Crystal	Space group	Functional	Result
SrCoCuGe2	I-4m2	DFT-r2SCAN	energy above hull 40 meV/atom; cohesive energy 3.99 eV/atom; states at Fermi level 0.47 per eV per atom; unenhanced Sommerfeld coefficient 5.55 mJ/(mol K²); density 6.48 g/cm³
Mg8RhAu2	C2/m	DFT-r2SCAN	energy above hull 36 meV/atom; cohesive energy 2.76 eV/atom; states at Fermi level 0.35 per eV per atom; unenhanced Sommerfeld coefficient 9.0 mJ/(mol K²); density 5.50 g/cm³; formation energy with spin-orbit coupling -0.407 eV/atom
Pd8Bi2Te	C2/m	DFT-r2SCAN	energy above hull 33 meV/atom; cohesive energy 3.84 eV/atom; states at Fermi level 0.37 per eV per atom; unenhanced Sommerfeld coefficient 9.5 mJ/(mol K²); density 11.91 g/cm³; formation energy with spin-orbit coupling -0.194 eV/atom
Y5GeTe5	C2/m	r2SCAN+rVV10	energy above hull 0.0 meV/atom; cohesive energy 5.08 eV/atom; states at Fermi level 0.22 per eV per atom; unenhanced Sommerfeld coefficient 5.7 mJ/(mol K²); density 5.69 g/cm³; formation energy with spin-orbit coupling -1.596 eV/atom
La6RhAu3	P21/c	DFT-r2SCAN	energy above hull 76 meV/atom; cohesive energy 4.60 eV/atom; states at Fermi level 0.96 per eV per atom; unenhanced Sommerfeld coefficient 22.5 mJ/(mol K²); density 8.03 g/cm³; formation energy with spin-orbit coupling -0.688 eV/atom
MnRh2O6	P42/mnm	r2SCAN+U	energy above hull 24 meV/atom; states at Fermi level 0.18 per eV per atom; unenhanced Sommerfeld coefficient 3.87 mJ/(mol K²); density 6.56 g/cm³
Ta4Nb5V	P4/mmm	DFT-r2SCAN	energy above hull 39 meV/atom; cohesive energy 6.85 eV/atom; states at Fermi level 1.28 per eV per atom; unenhanced Sommerfeld coefficient 30.1 mJ/(mol K²); density 11.62 g/cm³; formation energy with spin-orbit coupling 0.012 eV/atom
ScPdAgZn	F-43m	DFT-r2SCAN	energy above hull 62 meV/atom; cohesive energy 3.61 eV/atom; states at Fermi level 0.50 per eV per atom; unenhanced Sommerfeld coefficient 4.68 mJ/(mol K²); density 8.14 g/cm³